DFT results

Compound; Symmetry; Method; Result
Al3Cu2Mn; No. 123; r2SCAN meta-GGA; "main component V_zz of the EFG tensor at Mn 4.59 ×10²¹ V/m²; EFG asymmetry parameter η at the Mn site 0.00; magnitude of C_Q(Mn) 36.6 MHz; highest pure quadrupole resonance frequency of manganese 11.0 MHz; main component V_zz of the EFG tensor at Cu 0.92 ×10²¹ V/m²; EFG asymmetry parameter η at the Cu site 0.00"
NiPtTaTi; No. 99; r2SCAN meta-GGA; "main component V_zz of the EFG tensor at Ti 1.19 ×10²¹ V/m²; EFG asymmetry parameter η at the Ti site 0.00; magnitude of C_Q(Ti) 7.12 MHz; highest pure quadrupole resonance frequency of titanium 1.53 MHz; main component V_zz of the EFG tensor at Ta 7.83 ×10²¹ V/m²; EFG asymmetry parameter η at the Ta site 0.00"
CoF6Li4; No. 63; r2SCAN+U; "main component V_zz of the EFG tensor at Co 4.10 ×10²¹ V/m²; EFG asymmetry parameter η at the Co site 0.81; magnitude of C_Q(Co) 41.6 MHz; highest pure quadrupole resonance frequency of cobalt 8.29 MHz"
Hf5Sc; No. 189; r2SCAN meta-GGA; "main component V_zz of the EFG tensor at Sc 2.37 ×10²¹ V/m²; EFG asymmetry parameter η at the Sc site 0.00; magnitude of C_Q(Sc) 12.6 MHz; highest pure quadrupole resonance frequency of scandium 2.70 MHz"
MgMoRu2; P4/mmm; r2SCAN meta-GGA; "main component V_zz of the EFG tensor at Mg 0.08 ×10²¹ V/m²; EFG asymmetry parameter η at the Mg site 0.00; magnitude of C_Q(Mg) 0.396 MHz; highest pure quadrupole resonance frequency of magnesium 0.119 MHz; main component V_zz of the EFG tensor at Mo 1.57 ×10²¹ V/m²; EFG asymmetry parameter η at the Mo site 0.00"
Cs2OsP2; No. 72; r2SCAN+rVV10; "main component V_zz of the EFG tensor at Cs -8.15 ×10²¹ V/m²; EFG asymmetry parameter η at the Cs site 0.59; magnitude of C_Q(Cs) 0.676 MHz; highest pure quadrupole resonance frequency of cesium 0.140 MHz; main component V_zz of the EFG tensor at P -3.65 ×10²¹ V/m²; EFG asymmetry parameter η at the P site 0.60"
Ga2Ir3Ti; No. 123; r2SCAN meta-GGA; "main component V_zz of the EFG tensor at Ti -0.24 ×10²¹ V/m²; EFG asymmetry parameter η at the Ti site 0.00; magnitude of C_Q(Ti) 1.45 MHz; highest pure quadrupole resonance frequency of titanium 0.311 MHz; main component V_zz of the EFG tensor at Ga -1.66 ×10²¹ V/m²; EFG asymmetry parameter η at the Ga site 0.00"
Br2FrI; No. 166; r2SCAN+rVV10; "main component V_zz of the EFG tensor at Br 47.3 ×10²¹ V/m²; EFG asymmetry parameter η at the Br site 0.00; magnitude of C_Q(Br) 353 MHz; highest pure quadrupole resonance frequency of bromine 177 MHz"
Cl6CrFr2Li; No. 164; r2SCAN+U+rVV10; "main component V_zz of the EFG tensor at Fr 9.42 ×10²¹ V/m²; EFG asymmetry parameter η at the Fr site 0.00; main component V_zz of the EFG tensor at Li 0.037 ×10²¹ V/m²; EFG asymmetry parameter η at the Li site 0.00; magnitude of C_Q(Li) 0.036 MHz; highest pure quadrupole resonance frequency of lithium 0.018 MHz"
Mg6ScY5; No. 65; r2SCAN meta-GGA; "main component V_zz of the EFG tensor at Sc 0.50 ×10²¹ V/m²; EFG asymmetry parameter η at the Sc site 0.10; magnitude of C_Q(Sc) 2.68 MHz; highest pure quadrupole resonance frequency of scandium 0.574 MHz"
Co2Pd; No. 164; r2SCAN meta-GGA; "main component V_zz of the EFG tensor at Co -1.31 ×10²¹ V/m²; EFG asymmetry parameter η at the Co site 0.00; magnitude of C_Q(Co) 13.3 MHz; highest pure quadrupole resonance frequency of cobalt 2.85 MHz; main component V_zz of the EFG tensor at Pd 4.38 ×10²¹ V/m²; EFG asymmetry parameter η at the Pd site 0.00"
O12P3SbTiZn; No. 161; r2SCAN meta-GGA; "main component V_zz of the EFG tensor at P -2.73 ×10²¹ V/m²; EFG asymmetry parameter η at the P site 0.68"
As4Ca3Pd2Zn2; No. 164; r2SCAN meta-GGA; "main component V_zz of the EFG tensor at Zn 0.10 ×10²¹ V/m²; EFG asymmetry parameter η at the Zn site 0.00; magnitude of C_Q(Zn) 0.305 MHz; highest pure quadrupole resonance frequency of zinc 0.091 MHz"
CuGa2Ti6; No. 189; r2SCAN meta-GGA; "main component V_zz of the EFG tensor at Cu 6.34 ×10²¹ V/m²; EFG asymmetry parameter η at the Cu site 0.00; magnitude of C_Q(Cu) 33.7 MHz; highest pure quadrupole resonance frequency of copper 16.9 MHz; main component V_zz of the EFG tensor at Ga 10.5 ×10²¹ V/m²; EFG asymmetry parameter η at the Ga site 0.00"
Sc2Rh5SnSi2; P4/mbm; r2SCAN meta-GGA; "main component V_zz of the EFG tensor at Si -2.29 ×10²¹ V/m²; EFG asymmetry parameter η at the Si site 0.23"
AgGa3La2; No. 156; r2SCAN meta-GGA; "main component V_zz of the EFG tensor at Ag 16.2 ×10²¹ V/m²; EFG asymmetry parameter η at the Ag site 0.00"
IrLaRuSi2; No. 119; r2SCAN meta-GGA; "main component V_zz of the EFG tensor at Si 2.35 ×10²¹ V/m²; EFG asymmetry parameter η at the Si site 0.30"
P2Pb2Yb; No. 166; r2SCAN+rVV10; "main component V_zz of the EFG tensor at Pb -11.5 ×10²¹ V/m²; EFG asymmetry parameter η at the Pb site 0.00; main component V_zz of the EFG tensor at P -1.11 ×10²¹ V/m²; EFG asymmetry parameter η at the P site 0.00"
CCrMnSi2Y2; No. 8; r2SCAN meta-GGA; "main component V_zz of the EFG tensor at Cr -3.65 ×10²¹ V/m²; EFG asymmetry parameter η at the Cr site 0.50; magnitude of C_Q(Cr) 13.2 MHz; highest pure quadrupole resonance frequency of chromium 6.89 MHz; main component V_zz of the EFG tensor at Mn -4.35 ×10²¹ V/m²; EFG asymmetry parameter η at the Mn site 0.42"
copper indium telluride (CuInTe2); No. 31; r2SCAN+rVV10; "main component V_zz of the EFG tensor at Cu 3.18 ×10²¹ V/m²; EFG asymmetry parameter η at the Cu site 0.62; magnitude of C_Q(Cu) 16.9 MHz; highest pure quadrupole resonance frequency of copper 8.98 MHz; main component V_zz of the EFG tensor at In -9.41 ×10²¹ V/m²; EFG asymmetry parameter η at the In site 0.06"
InSbSe5Sr2; No. 36; r2SCAN+rVV10; "main component V_zz of the EFG tensor at In 7.15 ×10²¹ V/m²; EFG asymmetry parameter η at the In site 0.77; magnitude of C_Q(In) 133 MHz; highest pure quadrupole resonance frequency of indium 21.2 MHz; main component V_zz of the EFG tensor at Sb -11.4 ×10²¹ V/m²; EFG asymmetry parameter η at the Sb site 0.02"
C2Dy2Re; No. 62; r2SCAN meta-GGA; "main component V_zz of the EFG tensor at Re -45.4 ×10²¹ V/m²; EFG asymmetry parameter η at the Re site 0.73; magnitude of C_Q(Re) 2129 MHz; highest pure quadrupole resonance frequency of rhenium 589 MHz"
TaV2AuN; P4/mmm; r2SCAN meta-GGA; "main component V_zz of the EFG tensor at Ta -30.1 ×10²¹ V/m²; EFG asymmetry parameter η at the Ta site 0.17; magnitude of C_Q(Ta) 2308 MHz; highest pure quadrupole resonance frequency of tantalum 493 MHz; main component V_zz of the EFG tensor at V -5.88 ×10²¹ V/m²; EFG asymmetry parameter η at the V site 0.49"
AuHfNbZr; No. 99; r2SCAN meta-GGA; "main component V_zz of the EFG tensor at Hf 8.65 ×10²¹ V/m²; EFG asymmetry parameter η at the Hf site 0.00; magnitude of C_Q(Hf) 705 MHz; highest pure quadrupole resonance frequency of hafnium 151 MHz; main component V_zz of the EFG tensor at Zr 3.60 ×10²¹ V/m²; EFG asymmetry parameter η at the Zr site 0.00"
PdHfSe2; P21/c; r2SCAN+rVV10; "main component V_zz of the EFG tensor at Hf -21.1 ×10²¹ V/m²; EFG asymmetry parameter η at the Hf site 0.91; magnitude of C_Q(Hf) 1722 MHz; highest pure quadrupole resonance frequency of hafnium 336 MHz"
IrNb2Pd; No. 123; r2SCAN meta-GGA; "main component V_zz of the EFG tensor at Nb 2.14 ×10²¹ V/m²; magnitude of C_Q(Nb) 16.6 MHz; highest pure quadrupole resonance frequency of niobium 2.75 MHz; main component V_zz of the EFG tensor at Pd -0.72 ×10²¹ V/m²; EFG asymmetry parameter η at the Pd site 0.00"
AgLi3N4O12; No. 155; r2SCAN meta-GGA; "main component V_zz of the EFG tensor at Li 0.015 ×10²¹ V/m²; EFG asymmetry parameter η at the Li site 0.46; magnitude of C_Q(Li) 0.015 MHz; highest pure quadrupole resonance frequency of lithium 0.008 MHz; main component V_zz of the EFG tensor at Ag -2.51 ×10²¹ V/m²; EFG asymmetry parameter η at the Ag site 0.00"
GdIrRuSi2; No. 119; r2SCAN meta-GGA; "main component V_zz of the EFG tensor at Gd -13.5 ×10²¹ V/m²; EFG asymmetry parameter η at the Gd site 0.00; magnitude of C_Q(Gd) 414 MHz; highest pure quadrupole resonance frequency of gadolinium 207 MHz; EFG asymmetry parameter η at the Ru site 0.01"
C2Cl4N3P; No. 63; r2SCAN+rVV10; "main component V_zz of the EFG tensor at C -2.53 ×10²¹ V/m²; EFG asymmetry parameter η at the C site 0.49; main component V_zz of the EFG tensor at P 3.73 ×10²¹ V/m²; EFG asymmetry parameter η at the P site 0.18"
BaMgSr2; No. 99; r2SCAN meta-GGA; "main component V_zz of the EFG tensor at Ba -2.58 ×10²¹ V/m²; EFG asymmetry parameter η at the Ba site 0.00; magnitude of C_Q(Ba) 14.7 MHz; highest pure quadrupole resonance frequency of barium 7.35 MHz; main component V_zz of the EFG tensor at Mg 0.20 ×10²¹ V/m²; EFG asymmetry parameter η at the Mg site 0.00"
AlS5Sr2Zr; No. 36; r2SCAN meta-GGA; "main component V_zz of the EFG tensor at Al -1.84 ×10²¹ V/m²; EFG asymmetry parameter η at the Al site 0.78; magnitude of C_Q(Al) 6.51 MHz; highest pure quadrupole resonance frequency of aluminum 1.79 MHz; main component V_zz of the EFG tensor at Zr -2.99 ×10²¹ V/m²; EFG asymmetry parameter η at the Zr site 0.25"
Rb2Li14Sn3O14; Immm; r2SCAN meta-GGA; "main component V_zz of the EFG tensor at Rb -5.92 ×10²¹ V/m²; EFG asymmetry parameter η at the Rb site 0.09; magnitude of C_Q(Rb) 19.1 MHz; highest pure quadrupole resonance frequency of rubidium 9.56 MHz"